Computed values

Mg₅Ga₂ (space group C2/c), (001)-oriented surface, t_film = 9.1 Å by hybrid DFT (HSE06) => calculated band gap E_g 0.00 eV
fcc aluminum (111) on top of hexagonal Pd₂Ge (101̄0), lattice match 2 by r²SCAN+rVV10 => work of separation 2.91 J m⁻², minimum distance across the interface d_min 2.41 angstrom, contact potential difference V_CPD -0.540 eV
Pd₃Bi₂S₂ (space group C2/m) by r²SCAN+rVV10 => E_form -0.39 eV atom⁻¹
ilmenite TiSnO₃, N substituting for O, growth conditions most conducive to defect formation by r²SCAN+rVV10 with HSE06 band edges => energy of formation for net charge 0 with the electron chemical potential at the VBM 2.20 eV, energy of formation for net charge -1 with the electron chemical potential at the VBM 2.21 eV